First-principles data

Calculations on Ni2Fe2CoMn (P2/m) with GGA-PBEsol yield a Debye characteristic temperature from elastic data of 551.1 K.

Calculations on InKSe2 (R-3m) with HSE yield a Debye characteristic temperature from elastic data of 230.9 K.

Calculations on CsNaZnS2 (I-4m2) with LDA+U yield a Debye characteristic temperature from elastic data of 245.4 K.